First-principles data

PET-OMAD-S (machine-learned potential) predicts that BaSr₂Al₃Ge₃H₃ (space group R3, rhombohedral) has a mean linear thermal expansivity at room temperature of 17.46 ×10⁻⁶ K⁻¹, a Grüneisen parameter at room temperature of 1.474, a heat capacity at constant pressure (300 K) of 232.8 J/(mol K) and an entropy at 298.15 K of 321.5 J/(mol K).
DFT-PBE predicts that B1 NaF has a mean linear thermal expansivity at room temperature of 33.58 ×10⁻⁶ K⁻¹, a Grüneisen parameter at room temperature of 1.579, a heat capacity at constant pressure (300 K) of 47.70 J/(mol K) and an entropy at 298.15 K of 53.18 J/(mol K). Experiment gives it a linear thermal expansion coefficient of 33.5 10⁻⁶/K (300 K), a Grüneisen parameter of 1.51 (298 K), a heat capacity of 46.8 J/(mol K) (298 K) and a standard entropy of 51 J/(mol K) (cubic, 298 K).
DFT-PBEsol gives marcasite-type FeSe₂ a mean linear thermal expansivity at room temperature of 8.485 ×10⁻⁶ K⁻¹, a Grüneisen parameter at room temperature of 1.509, a heat capacity at constant pressure (300 K) of 68.25 J/(mol K) and an entropy at 298.15 K of 76.29 J/(mol K). In experiments on it, the heat capacity is 72.96 J/(mol K) (marcasite, 298.68 K) and the standard entropy is 86.82 J/(mol K) (298 K).
a learned potential, harmonic, on a structure that the potential relaxed and DFT didn't gives Al₂TeS₂ (space group I4₁md, tetragonal) an upper-to-lower edge frequency ratio of the lowest phonon band gap (machine-learning potential, 1 if no gap) of 1.09, a vibrational zero-point energy calculated with a machine learning force field of 47.4 meV atom⁻¹ and a vibrational entropy at 298 K from a machine-learning potential of 138.5 J/(mol K).